r²SCAN+rVV10 with HSE06 band edges predicts that tetragonal HfSiO4(100) grown on cubic PbSe(110) has a VBO (HfSiO4 − PbSe) of -3.79 eV.
r²SCAN+rVV10 with HSE06 band edges predicts that cubic NaI(110) grown on orthorhombic BaSiN2(010) has a VBO (NaI − BaSiN2) of -1.84 eV and a CBO (NaI − BaSiN2) of -1.51 eV.
r²SCAN+rVV10 gives tetragonal Ga2AsP(112) [zincblende (110)] grown on tetragonal AlGaAs2(100) [zincblende (110)], fit 4 (remark: not checked against measurements) a VBO (Ga2AsP − AlGaAs2) of 0.07 eV and a CBO (Ga2AsP − AlGaAs2) of 0.09 eV.
r²SCAN+rVV10 with HSE06 band edges predicts that P42/nmc Zn3P2(001) on Fm-3m MgSe(100) has a VBO (Zn3P2 − MgSe) of 1.89 eV and a CBO (Zn3P2 − MgSe) of 0.527 eV.
r²SCAN+rVV10 with HSE06 band edges predicts that cubic ZnS(110) grown on tetragonal CuBS2(101) has a VBO (ZnS − CuBS2) of -0.955 eV and a CBO (ZnS − CuBS2) of -0.288 eV.
r²SCAN+rVV10 with HSE06 band edges predicts that I4/mmm Rb2HgO2(001) on P42/mnm TiO2(100) has a VBO (Rb2HgO2 − TiO2) of 2.25 eV and a CBO (Rb2HgO2 − TiO2) of 2.27 eV.
r²SCAN+rVV10 with dielectric-dependent hybrid r²SCAN band edges predicts that tetragonal ZnSnAs2(100) grown on cubic CdS(100), fit 2 (remark: not checked against measurements) has a VBO (ZnSnAs2 − CdS) of 1.46 eV and a CBO (ZnSnAs2 − CdS) of -0.52 eV.
r²SCAN+rVV10 gives cubic GaP(110) grown on tetragonal AlInP2(112) [zincblende (110)], fit 2 (remark: not checked against measurements) a VBO (GaP − AlInP2) of 0.11 eV and a CBO (GaP − AlInP2) of 0.09 eV.
r²SCAN+rVV10 with HSE06 band edges predicts that rhombohedral CaSnO3(01-12) grown on cubic CaF2(110) has a VBO (CaSnO3 − CaF2) of 2.65 eV and a CBO (CaSnO3 − CaF2) of -2.04 eV.
r²SCAN+rVV10 with HSE06 band edges predicts that tetragonal NdSF(001) grown on orthorhombic PbZrO3(100) (remark: 4f levels left out) has a VBO (NdSF − PbZrO3) of -0.76 eV and a CBO (NdSF − PbZrO3) of -2.24 eV.
r²SCAN+rVV10 with HSE06 band edges predicts that cubic Mg2GeO4(111) grown on hexagonal WSe2(0001) has a VBO (Mg2GeO4 − WSe2) of -4.52 eV and a CBO (Mg2GeO4 − WSe2) of -0.69 eV.
r²SCAN+rVV10 with HSE06 band edges gives cubic Si(100) grown on hexagonal WS2(0001) a VBO (Si − WS2) of 0.37 eV and a CBO (Si − WS2) of -0.02 eV.
r²SCAN+rVV10 with HSE06 band edges predicts that cubic AlAs(110) grown on tetragonal ZnF2(100) has a VBO (AlAs − ZnF2) of 4.86 eV and a CBO (AlAs − ZnF2) of 0.69 eV.
r²SCAN+rVV10 with HSE06 band edges gives trigonal La2O3(0001) grown on tetragonal LuPO4(100) a VBO (La2O3 − LuPO4) of 1.41 eV and a CBO (La2O3 − LuPO4) of -1.60 eV.
r²SCAN+rVV10 with HSE06 band edges gives rhombohedral CaSnO3(0001) grown on tetragonal LaOF(001), fit 2 a VBO (CaSnO3 − LaOF) of -0.758 eV and a CBO (CaSnO3 − LaOF) of -2.35 eV.
r²SCAN+rVV10 with HSE06 band edges gives cubic PbTiO3(100) grown on trigonal ZrSe2(0001) a VBO (PbTiO3 − ZrSe2) of -0.45 eV and a CBO (PbTiO3 − ZrSe2) of 1.41 eV.